Q: What does r2SCAN with HSE06 band edges give for interstitial strontium in orthorhombic SrSnO3 in Pnma, #62 (remark: further charges may be stable)?
A: The (2+/+) thermodynamic transition level above the valence band edge is 3.46 eV, the (2+/+) thermodynamic transition level below the conduction band edge is 0.08 eV, the (+/0) thermodynamic transition level above the valence band edge is 3.51 eV and the (+/0) thermodynamic transition level below the conduction band edge is 0.02 eV.

Task: estimate the r2SCAN with HSE06 band edges result for Al on N's site in ScAlN2 in Pmc21 (site 2a at 0 0.18 0.56) (remark: further charges may be stable).
Answer: (4+/3+) thermodynamic transition level above the valence band edge 1.69 eV, (4+/3+) thermodynamic transition level below the conduction band edge 2.54 eV, (3+/2+) thermodynamic transition level above the valence band edge 2.38 eV, (3+/2+) thermodynamic transition level below the conduction band edge 1.85 eV, (2+/0) thermodynamic transition level above the valence band edge 2.95 eV and (2+/0) thermodynamic transition level below the conduction band edge 1.27 eV

Q: What does r2SCAN with HSE06 band edges give for substitutional nitrogen on the oxygen site in Al1 Ga1 O3 in Pna21, #33 (Wyckoff position 4a (0.02, 0.68, 0.06))?
A: The (+/0) thermodynamic transition level above the valence band edge is 1.35 eV, the (+/0) thermodynamic transition level below the conduction band edge is 3.93 eV, the (0/−) thermodynamic transition level above the valence band edge is 2.09 eV and the (0/−) thermodynamic transition level below the conduction band edge is 3.20 eV.

Experiment gives Ge (Fd-3m) a defect level below the conduction band of 9.6 meV (for Sb, donor, approximate). Experiment gives Ge (diamond, Fd-3m) a defect level below the conduction band of 0.0096 eV (for Sb, donor).
Task: estimate the r2SCAN with HSE06 band edges result for a substitutional antimony dopant in 4H-Ge (Wyckoff position 4f (1/3, 2/3, 0.16)).
Answer: (+/0) thermodynamic transition level above the valence band edge 0.56 eV and (+/0) thermodynamic transition level below the conduction band edge 0.01 eV